First-principles data

K4GeSe4 (P-43n, #218), terbium on the potassium site (TbK), atomic position 24i: 0.09, 0.35, 0.87 by HSE (remark: further charges may be stable; 4f levels left out) => ε(+2/0) − Ev 1.95 eV, Ec − ε(+2/0) 1.28 eV, ε(0/−2) − Ev 2.77 eV, Ec − ε(0/−2) 0.46 eV
copper aluminum sulfide (P-4m2, #115), p-type conduction by r2SCAN + spin-orbit coupling => peak thermoelectric power factor per relaxation time at room temperature 11 ×10¹⁰ W/(m K² s), peak thermoelectric power factor per relaxation time at 600 K 39 ×10¹⁰ W/(m K² s), peak thermoelectric power factor per relaxation time at 900 K 60 ×10¹⁰ W/(m K² s)
CdFe2I8 (C2/m, #12) by r2SCAN+U+rVV10 => volume 38.9 Å^3/atom
LaTiF7 (P21/c, #14) by r²SCAN => computed smallest direct gap 5.11 eV
La2Ni3CuAs4 (P-4m2, #115) by r²SCAN => mean imaginary part of the interband dielectric function from 800 to 2500 nm 30
Cu3PSe3S (Cm, #8) by r2SCAN + spin-orbit coupling (remark: The undoped crystal's own electrons and holes change the coefficient by 10 μV/K or more up to 10¹⁹ per cm³ at 600 K and up to 10²⁰ at 900 K, and the second set's often at heavier doping and lower temperature too. Those values, of which some even have their sign reversed, hang on the gap, and on giving electrons and holes the same relaxation time. r2SCAN usually makes a gap too narrow. HSE06 gives these bands a gap of 1.10 eV) => Seebeck coefficient S of the undoped material at room temperature -88 μV/K, Seebeck coefficient S of the undoped material at 600 K -44 μV/K, Seebeck coefficient S of the undoped material at 900 K -22 μV/K
VCoIr2 (P4/mmm, #123) by r²SCAN => N_3d(EF) of V in states/(eV·V atom) 0.63, N_3d(EF) of Co in states/(eV·Co atom) 0.60, N_5d(EF) of Ir in states/(eV·Ir atom) 0.46
CaLa2SbN (P4/mmm, #123) by r2SCAN+rVV10 => bulk elastic modulus 75 GPa
La5Ir2O12 (C2/m, #12) by r²SCAN => mean-field ordering temperature 269 K, spin-wave bandwidth 152 meV
boron silicon germanium oxide glass (Si/(B+Si+Ge) = 0.31, Ge/(B+Si+Ge) = 0.22) by r2SCAN with HSE06's shift (remark: a learned potential made the glass) => computed Tauc gap 6.241 eV, n at 633 nm 1.488
SrTiO3 (R-3c), Li on Sr's site, in the growth that favours it most by r2SCAN with HSE06 band edges (remark: By its imaginary polar vibration the perfect crystal would distort at 0 K, and these numbers are for the undistorted form) => formation energy with the Fermi level at midgap 1.10 eV
In7Te8Cl5 (P321) by r2SCAN+rVV10 => heat of formation -0.63 eV per atom
beta-lead(IV) oxide by r2SCAN+rVV10, corrected for spin-orbit coupling => heat of formation -0.94 eV per atom; vs lab value: formation enthalpy -277 kJ/mol (rutile, 298 K)
AgPtTeO6 (C2/c) by r²SCAN => mean combined spin moment of each Ag atom and the polarization it induces 0.82 Bohr magnetons
YRuAl5 (P4/mmm, #123) by r²SCAN => nearest-neighbour Ru–Al distance 2.52 angstrom, nearest-neighbour Y–Al distance 3.02 angstrom
ErRh2Ge2 (I4/mmm, #139) by r²SCAN => bulk elastic modulus 150 GPa
MnNiGa2 (P4/mmm, #123), with the lattice vectors of MnPdGa2 by MS2 => near-Fermi-level density of states (DOS, window half-width ≈ 0.2 eV) 0.399 states/eV per atom, average vF 4.788 10⁵ m/s, spin polarization near EF -9.07 %, largest local magnetic moment (spin contribution) 2.728 Bohr magnetons
Sc2MnAgC (P4/mmm), +1.5% uniaxial strain along [001] by GGA-PBEsol => volume 15.6 Å^3/atom
PtNiCuAl3 (P4mm, #99) by r²SCAN => volume 13.0 Å^3/atom
NaScAg2Cl6 (R3, #146), +0.75% (0001) biaxial strain by r²SCAN => volume 24.1 Å^3/atom
Pt3Au2Cu (P-3m1, #164), under uniaxial strain of -1.5% in the [1-100] direction, other dimensions fixed by LDA => near-Fermi-level density of states (DOS, window half-width ≈ 0.2 eV) 0.538 states/eV per atom
ordered Ba0.5Ca0.5Pt5 (Pmmm, #47) by r²SCAN => 5p orbital population per Ba atom (occupied states) 6.0, band center ε_5p − EF of occupied Ba states -12.53 eV, 5d orbital population per Pt atom (occupied states) 9.0, band center ε_5d − EF of occupied Pt states -3.12 eV
DyAu3Al7 (R-3c) by r²SCAN => intensity reflection coefficient at 450 nm 58 %, intensity reflection coefficient at 550 nm 58 %, intensity reflection coefficient at 633 nm 59 %, intensity reflection coefficient at 650 nm 58 %
RuPt2CoGe2 (P-6m2, #187) by GGA-PBEsol => theoretical density 14.00 g/cm³, nearest-neighbor distance averaged over all atoms 2.499 angstrom, a-axis length 4.184 angstrom, c lattice constant 5.441 angstrom, average distance from the Ru site to its 3 nearest neighbors 2.415 angstrom